DFT results

formula, symmetry, functional, optical absorption per unit volume of a small spherical particle in water between 400 and 700 nm [μm²/μm³], optical absorption per unit volume of a small spherical particle in water between 700 and 1350 nm [μm²/μm³]
GaRuFe2, "F-43m, No. 216", DFT (r2SCAN), 11, 4.8
Ga4In2Ag5, "C2/m, No. 12", DFT (r2SCAN), 10, 2.1
Pt2FeV, "P4/mmm, No. 123", DFT (r2SCAN), 10, 3.4
InAu2Mg3, "P4/mmm, No. 123", DFT (r2SCAN), 8.9, 1.2
SnAg3Mg3, "P63/m, No. 176", DFT (r2SCAN), 10, 3.0
Al3ZnHf2, "P63/mmc, No. 194", DFT (r2SCAN), 11, 4.1
La3GeTe2, "Immm, No. 71", r²SCAN+rVV10, 14, 6.7
ScBi, P63/mmc, r²SCAN+rVV10, 13, 4.4
AgPtSr2, "P21/m, No. 11", DFT (r2SCAN), 24, 9.6
ZnPtRhZr, "I-4m2, No. 119", DFT (r2SCAN), 13, 4.4
Cu4Pd8La, "I4/mmm, No. 139", DFT (r2SCAN), 15, 5.3
Heusler VCo2Si, -, DFT (r2SCAN), 4.1, 4.0
Al5Ru4Ni, "P4/mmm, No. 123", DFT (r2SCAN), 25, 6.1
In2AgMg5, "Imm2, No. 44", DFT (r2SCAN), 7.0, 1.8
Al3CaSi, "I4mm, No. 107", DFT (r2SCAN), 10, 5.1
MgNd2Ge2, "P4/mbm, No. 127", DFT (r2SCAN), 11, 4.3
ZnIrNiSc, "Pmmm, No. 47", DFT (r2SCAN), 15, 2.7
Fe2UGe2, "I4/mmm, No. 139", DFT (r2SCAN), 17, 6.2
Sc8CP3Se3, "R-3m, No. 166", DFT (r2SCAN), 11, 14
ZnPt3B, "C2/m, No. 12", DFT (r2SCAN), 17, 5.2
Al3CuCa3Si2, "P-62m, No. 189", DFT (r2SCAN), 14, 3.6
SnPdMg2, "P63/mmc, No. 194", DFT (r2SCAN), 13, 4.4
Ga2Au2AgMgY3, "Amm2, No. 38", DFT (r2SCAN), 17, 4.4
CuPdTiHf, "P4mm, No. 99", DFT (r2SCAN), 14, 4.7
SnNb2Ti, "P4/mmm, No. 123", DFT (r2SCAN), 12, 4.0
PdCo2Ge2, "P4/mbm, No. 127", DFT (r2SCAN), 16, 6.6
L12 Pt3Lu, -, DFT (r2SCAN), 7.7, 5.6
In3Ag2La2, "Cmcm, No. 63", DFT (r2SCAN), 22, 6.1
orthorhombic Ni3La4O10, "Cmce, No. 64", r²SCAN+U, 7.4, 14
CuRh3Mg4, "I4/mmm, No. 139", DFT (r2SCAN), 23, 4.8
CuRhBa2, "Amm2, No. 38", DFT (r2SCAN), 18, 6.6
Ti6CBi, R-3m, DFT (r2SCAN), 14, 3.7